At the WC level, Ba1 Cr1 F6 [R-3m, rhombohedral] shows a magnetic moment of 2.0 μB/formula unit. At the r²SCAN+U level, O16 Si1 V3 Y4 [P-4m2, tetragonal] (remark: the magnetic order is undecided) shows a magnetic moment of 1.00 μB/formula unit. At the DFT (r2SCAN) level, C1 Cr3 Ge1 [Cmcm, orthorhombic] shows a magnetic moment of 0.00 μB/formula unit. According to hybrid DFT (HSE06), Cr1 Hf1 N4 Ti3 [Cm, monoclinic] (remark: another spin order may be lower) has a magnetic moment of 1.10 μB/formula unit. According to DFT-PBEsol, Al3 Ga3 Zn1 [R3, rhombohedral] has a magnetic moment of 0.00 μB/formula unit. At the DFT (r2SCAN) level, LaTa7O19 [P-6c2] shows a magnetic moment of 0.00 μB/formula unit. At the MGGAC level, Ag1 Fe1 Ni3 [Cmcm, orthorhombic] (remark: another spin order may be lower) shows a magnetic moment of 5.04 μB/formula unit. At the DFT (r2SCAN) level, Hf3Mn2Ir [P4/mmm] shows a magnetic moment of 0.59 μB/formula unit. At the optB86b-vdW level, hedenbergite (CaFeSi2O6) shows a magnetic moment of 4.0 μB/formula unit. According to DFT (r2SCAN), Al1 Cu1 Mn2 [Fm-3m, cubic] has a magnetic moment of 0.00 μB/formula unit. At the DFT (r2SCAN) level, Ca2V3O8 [C2/m] (remark: the magnetic order is undecided) shows a magnetic moment of 3.00 μB/formula unit. According to DFT-PBEsol, Ti4VGa3 [I4/mcm] has a magnetic moment of 1.21 μB/formula unit. At the DFT (r2SCAN) level, Ga2 O5 Zn2 [P2_1, monoclinic] shows a magnetic moment of 0.00 μB/formula unit. According to DFT (r2SCAN), Ce1 In1 Pt2 [P6_3/mmc, hexagonal] has a magnetic moment of 0.91 μB/formula unit. According to r²SCAN+U, Mn1 O1 [I-4m2, tetragonal] has a magnetic moment of 0.00 μB/formula unit. According to r²SCAN+U, F8 Mn3 Tl2 [C2/m, monoclinic] (remark: the magnetic order is undecided) has a magnetic moment of 15.00 μB/formula unit. According to DFT-PBEsol, Co1 Ni1 P2 Sr1 [C2, monoclinic] has a magnetic moment of 0.36 μB/formula unit. At the DFT (r2SCAN) level, Cu2 In1 Lu2 [P4/mbm, tetragonal] shows a magnetic moment of 0.00 μB/formula unit. According to DFT (r2SCAN), AcNi2Ge [R-3m] has a magnetic moment of 0.00 μB/formula unit. According to DFT (r2SCAN), Ge1 Ru3 [P6_3/mmc, hexagonal] has a magnetic moment of 2.07 μB/formula unit. According to r²SCANh, Cu2 Se4 Si1 Sr1 [I222, orthorhombic] has a magnetic moment of 0.00 μB/formula unit. At the r²SCAN+rVV10 level, MgTe [P4/nmm] shows a magnetic moment of 0.00 μB/formula unit. At the r²SCAN+rVV10 level, I6 Pb1 Th1 [P-31c, trigonal] shows a magnetic moment of 0.00 μB/formula unit. At the r²SCANh level, Ag1 B1 I4 [I-4, tetragonal] shows a magnetic moment of 0.00 μB/formula unit.